DFT results

r²SCAN+U predicts that Ag3MnF7 (space group No. 8) has a centroid of the Ag-projected phonon DOS of 98 cm-1, a centroid of the Mn-projected phonon DOS of 290 cm-1 and a centroid of the F-projected phonon DOS of 248 cm-1. r²SCAN+U predicts that Y2NiPdO6 (space group No. 14) has a centroid of the Y-projected phonon DOS of 180 cm-1, a centroid of the Ni-projected phonon DOS of 232 cm-1, a centroid of the Pd-projected phonon DOS of 266 cm-1 and a centroid of the O-projected phonon DOS of 429 cm-1.